r2SCAN meta-GGA gives the Sc 2p level in Sc6Pd5Al (Cmmm, #65) (reference: scandium, in space group 194) a core-electron binding energy (CEBE) measured from the Fermi level of 398.94 eV, a XPS chemical shift of 0.64 eV, an initial-state term of the binding energy shift ΔEB of 0.46 eV and a final-state contribution to the CLS of 0.18 eV.

r2SCAN meta-GGA gives YSn (Cmcm) a logarithmic volume derivative of the magnetic moment of 0.54 and an incompressibility K of 67.9 GPa.

r2SCAN+rVV10 gives the 1L-WSSe (S side down)/Ir(110) interface a Wad (unrelaxed) of 2.000 J/m², an equilibrium interlayer distance deq of 2.162 angstrom and a contact work function of 4.842 eV.

r2SCAN meta-GGA gives ZrTiAu2Ge4 (P4mm, #99) a width of the hyperbolic frequency range of 0.00 eV and an average interband ε₂ between 800 and 2500 nm of 49.

r2SCAN+rVV10 gives the tetragonal Ag2BaGeS4(100)/InSe(0001) (P63/mmc) interface a work of separation per unit area of 0.231 J/m², a closest atomic contact across the interface of 3.37 angstrom and an interfacial dipole energy of 0.118 eV.

r2SCAN+rVV10 predicts that RbAuSe (Cmcm) has a 11 component of the elastic stiffness tensor in Voigt notation of 46.4 GPa, a 12 component of the elastic stiffness tensor in Voigt notation of 2.5 GPa, a 13 component of the elastic stiffness tensor in Voigt notation of 1.2 GPa, a 22 component of the elastic stiffness tensor in Voigt notation of 46.2 GPa, a 23 component of the elastic stiffness tensor in Voigt notation of 22.4 GPa and a 33 component of the elastic stiffness tensor in Voigt notation of 29.3 GPa.

r2SCAN meta-GGA predicts that BaMnS3 (C2/c) has a me* of 1.10 m_e.

r2SCAN and r2SCAN+rVV10 predicts that Sr2BiInS5 (Cmc21, #36) has an electronic part of the relative permittivity (εel) of 6.50, an ionic part of the relative permittivity of 17.7, a refractive index n of 2.55, a birefringence of 0.193, a R (below Eg) of 0.191 and an electronic polarizability of 34.7 Å³ per formula unit.

r2SCAN+rVV10 shifted to the HSE06 gap predicts that K2PbCl8 (C2/m, #12) has a n(0) of 1.77, an electronic part of the relative permittivity (εel) of 3.12, an index of refraction at 589 nm of 1.84, a birefringence Δn at long wavelengths of 0.254, a refractive-index anisotropy at 589 nm of 0.322 and a νd of 10.

HSEsol+SOC predicts that Ga3AlPBi3 (Pmm2, #25) has a mean density of states in a window of roughly ±0.4 eV centred on EF of 0.052 states/eV per atom.

r2SCAN meta-GGA gives ZrRhPtIn (I-4m2, #119) (remark: metallic, and in good metals electrons carry most of the heat) a bulk/shear modulus ratio of 2.78, a longitudinal wave velocity of 4.72 km s⁻¹, a sound velocity vT (shear mode) of 2.32 km s⁻¹, a mean sound speed of 2.61 km s⁻¹, a Debye temperature of 301 K and a minimum lattice thermal conductivity κ_min of 0.78 W m-1 K-1.

HSE06 hybrid DFT predicts that Ca3Rh2Sb3 (Cmcm, #63) has a computed electronic band gap of 0.00 eV.

r2SCAN meta-GGA predicts that CrMn2Ni9 (P4/mmm, #123) has an average interband ε₂ between 800 and 2500 nm of 46.

r2SCAN+rVV10 predicts that FrCuCl6 (P-1, #2) has a me* of 6.80 m_e.

r2SCAN + SOC gives electrons in CaAgBi (P63mc) (remark: The undoped crystal's own electrons and holes change the coefficient by 10 μV/K or more up to 10²⁰ per cm³ at 300 K, up to 10²⁰ at 600 K and up to 10²¹ at 900 K, and the second set's often at heavier doping and lower temperature too. Those values hang on the overlap, and on giving electrons and holes the same relaxation time. r2SCAN can close a real gap. HSE06 gives these bands no gap) a 300 K Seebeck coefficient when doped to 1e+18 carriers per cubic centimeter of -45 uV/K, a 300 K Seebeck coefficient when doped to 1e+19 carriers per cubic centimeter of -47 uV/K, a 300 K Seebeck coefficient when doped to 1e+20 carriers per cubic centimeter of -59 uV/K and a 300 K Seebeck coefficient when doped to 1e+21 carriers per cubic centimeter of -54 uV/K.

r2SCAN meta-GGA gives Np2Se5 (P42/nmc) (remark: doubtful: the k-mesh, or the interpolation on it, may be too coarse) a largest local magnetic moment (spin contribution) of 3.315 μB.